Simulation summary

[r2SCAN] double perovskite Ba2ScTaO6 [Fm-3m], at 300 K: frequency below which phonons contribute 50% of κL in 100 nm grains = 123 cm-1, frequency below which phonons contribute 90% of κL in 100 nm grains = 312 cm-1
[r2SCAN] LaZnAsO [R-3m], at 300 K: frequency below which phonons contribute 50% of κL in 100 nm grains = 68 cm-1, frequency below which phonons contribute 90% of κL in 100 nm grains = 135 cm-1
[r2SCAN] Ba6PtTi5O18 [P3m1], at 600 K: frequency below which phonons contribute 50% of κL in 100 nm grains = 60 cm-1, frequency below which phonons contribute 90% of κL in 100 nm grains = 219 cm-1
[r2SCAN] Tl2Zr3OF12 [R-3m], at 300 K: frequency below which phonons contribute 50% of κL in 100 nm grains = 89 cm-1, frequency below which phonons contribute 90% of κL in 100 nm grains = 364 cm-1
[r2SCAN] Ca2CuCoN2 [Pmmm], at 300 K: frequency below which phonons contribute 50% of κL in 100 nm grains = 141 cm-1, frequency below which phonons contribute 90% of κL in 100 nm grains = 301 cm-1
[r2SCAN] Ta2O5 [Pmmn], at 300 K: frequency below which phonons contribute 50% of κL in 100 nm grains = 115 cm-1, frequency below which phonons contribute 90% of κL in 100 nm grains = 330 cm-1
[r2SCAN] Al2SeO6 [Pnnm], at 600 K: frequency below which phonons contribute 50% of κL in 100 nm grains = 147 cm-1, frequency below which phonons contribute 90% of κL in 100 nm grains = 384 cm-1
[r2SCAN] Tb2TiO5 [Pnma], at 600 K: frequency below which phonons contribute 50% of κL in 100 nm grains = 66 cm-1, frequency below which phonons contribute 90% of κL in 100 nm grains = 313 cm-1
[r2SCAN] Y3RhO6 [R-3], at 600 K: frequency below which phonons contribute 50% of κL in 100 nm grains = 77 cm-1, frequency below which phonons contribute 90% of κL in 100 nm grains = 201 cm-1
[r2SCAN] Cu2InBSe4 [I-4], at 300 K: frequency below which phonons contribute 50% of κL in 100 nm grains = 43 cm-1, frequency below which phonons contribute 90% of κL in 100 nm grains = 87 cm-1
[r2SCAN+rVV10] ordered Ga0.75Al0.25Se [P63mc], at 600 K: frequency below which phonons contribute 50% of κL in 100 nm grains = 66 cm-1, frequency below which phonons contribute 90% of κL in 100 nm grains = 111 cm-1
[r2SCAN] MgO [Ibam], at 600 K: frequency below which phonons contribute 50% of κL in 100 nm grains = 166 cm-1, frequency below which phonons contribute 90% of κL in 100 nm grains = 348 cm-1
[r2SCAN+rVV10] AlTeS3 [P21/c], at 300 K: frequency below which phonons contribute 50% of κL in 100 nm grains = 46 cm-1, frequency below which phonons contribute 90% of κL in 100 nm grains = 207 cm-1
[r2SCAN+U] Fe2PdO5 [C2/c], at 600 K: frequency below which phonons contribute 50% of κL in 100 nm grains = 89 cm-1, frequency below which phonons contribute 90% of κL in 100 nm grains = 246 cm-1
[r2SCAN+rVV10] AgCuAl2Te4 [I-42m], at 300 K: frequency below which phonons contribute 50% of κL in 100 nm grains = 54 cm-1, frequency below which phonons contribute 90% of κL in 100 nm grains = 119 cm-1
[r2SCAN] PtIn6Si2O9 [Fm-3m], at 300 K: frequency below which phonons contribute 50% of κL in 100 nm grains = 60 cm-1, frequency below which phonons contribute 90% of κL in 100 nm grains = 214 cm-1
[r2SCAN+U] Sr2Co(SeO3)3 [P-1], at 300 K: frequency below which phonons contribute 50% of κL in 100 nm grains = 40 cm-1, frequency below which phonons contribute 90% of κL in 100 nm grains = 129 cm-1
[r2SCAN] PtSnSe [P213], at 600 K: frequency below which phonons contribute 50% of κL in 100 nm grains = 54 cm-1, frequency below which phonons contribute 90% of κL in 100 nm grains = 95 cm-1
[r2SCAN+rVV10] half-Heusler LiMgBi, at 300 K: frequency below which phonons contribute 50% of κL in 100 nm grains = 49 cm-1, frequency below which phonons contribute 90% of κL in 100 nm grains = 79 cm-1
[r2SCAN+rVV10] Mg2Ga2Se4S [P-3m1], at 300 K: frequency below which phonons contribute 50% of κL in 100 nm grains = 68 cm-1, frequency below which phonons contribute 90% of κL in 100 nm grains = 118 cm-1
[r2SCAN+rVV10] SrInAs [Pnma], at 300 K: frequency below which phonons contribute 50% of κL in 100 nm grains = 47 cm-1, frequency below which phonons contribute 90% of κL in 100 nm grains = 103 cm-1
[r2SCAN] alpha-AgSbS2 [C2/c], at 300 K: frequency below which phonons contribute 50% of κL in 100 nm grains = 25 cm-1, frequency below which phonons contribute 90% of κL in 100 nm grains = 104 cm-1
[r2SCAN+rVV10] K3AcBi2S6 [C2/m], at 300 K: frequency below which phonons contribute 50% of κL in 100 nm grains = 46 cm-1, frequency below which phonons contribute 90% of κL in 100 nm grains = 109 cm-1
[r2SCAN+U] La2FeCrO6 [P21/c], at 600 K: frequency below which phonons contribute 50% of κL in 100 nm grains = 66 cm-1, frequency below which phonons contribute 90% of κL in 100 nm grains = 268 cm-1